First-principles data

PBEsol run on defect chalcopyrite ZnGa2Se4 finished: cell volume = 329.3 Å³, number of formula units Z = 2
PBEsol run on ScZrCu2Ga2 intermetallic (P-6m2) finished: conventional cell volume = 96.66 Å³, number of formula units Z = 1
PBEsol run on NbRu2Pt intermetallic (Fm-3m) finished: unit cell volume (16 atoms) = 238.0 Å³
PET-OMat-S (machine-learned potential) run on In4P2AsSb (P3m1) finished: volume of the unit cell = 237.2 Å³, number of atoms in the cell = 8, volume per atom = 29.66 Å³
PBEsol run on SnGeSi4O12 (C2) finished: unit cell volume = 489.7 Å³, number of atoms in the cell = 36, volume per atom = 13.60 Å³
PBEsol run on Cu2NiSnS4 (copper nickel tin sulfide) (I-4) finished: unit cell volume = 293.9 Å³, number of atoms in the cell = 16, volume per atom = 18.37 Å³
r2SCAN run on La2Ag2Zn15 intermetallic (R-3m) finished: conventional cell volume (hexagonal axes) = 948.5 Å³, number of formula units Z = 3, volume per atom = 16.64 Å³
PBE run on ordered Si0.125Ge0.875 (P-43m) finished: cell volume V (8 atoms) = 187.5 Å³, volume per atom = 23.44 Å³
AM05 run on Cu2GaAlO4 (copper gallium aluminum oxide) (P-3m1) finished: unit cell volume = 84.14 Å³, number of formula units Z = 1
optB88-vdW run on IrMn7 (Fm-3m) finished: volume of the unit cell = 360.7 Å³, number of formula units Z = 4, volume per atom = 11.27 Å³
r2SCAN run on Ti3IrCo2 intermetallic (P4/mmm) (remark: doubtful) finished: conventional cell volume = 83.23 Å³, number of formula units Z = 1, volume per atom = 13.87 Å³
PBEsol run on Sc2VAl3 intermetallic (R-3m) finished: cell volume V (hexagonal axes) = 315.9 Å³, number of atoms in the cell = 18
HSE06 run on CaPbF4 (calcium lead fluoride) (Fd-3m) finished: unit-cell volume = 1500 Å³, number of atoms in the cell = 96
r2SCAN run on YP7 (yttrium phosphide) (P2_1/c) finished: volume of the unit cell = 614.7 Å³, number of formula units Z = 4
r2SCAN run on Co4Pt (P63/mmc) finished: unit-cell volume (Z = 2) = 119.9 Å³, volume per atom = 11.99 Å³
r2SCAN run on RuTaO4 (ruthenium tantalum oxide) (Cmmm) finished: cell volume V (12 atoms) = 135.6 Å³
r2SCAN+rVV10 run on BiRuTe (bismuth ruthenium telluride) (P2_1/c) finished: unit cell volume (12 atoms) = 280.2 Å³, volume per atom = 23.35 Å³
r2SCAN+U run on Ca2CoTeO6 (P2_1/c) finished: cell volume V (20 atoms) = 235.8 Å³, volume per atom = 11.79 Å³
r2SCAN+rVV10 run on LiBiIn4Al4F30 (P-1) finished: unit-cell volume = 482.4 Å³, number of formula units Z = 1
PET-MAD-S 1.6 (machine-learned potential) run on ScF3 (R-3c) finished: unit cell volume (hexagonal axes) = 390.9 Å³, number of atoms in the cell = 24, volume per atom = 16.29 Å³
HSE06+D3(BJ) run on TaNbS2Se2 (P3m1) finished: unit cell volume = 116.4 Å³, number of formula units Z = 1
PBE run on Ag4CuNiIn2 intermetallic (Pmm2) finished: unit-cell volume = 137.4 Å³, number of formula units Z = 1
PET-MAD-S 1.6 (machine-learned potential) run on BaPd2Au4 intermetallic (I4/mmm) finished: unit-cell volume = 279.4 Å³, number of atoms in the cell = 14
r2SCAN run on Ti3RuZn4 intermetallic (P4/mmm) finished: volume of the conventional unit cell = 119.5 Å³, number of atoms in the cell = 8, volume per atom = 14.94 Å³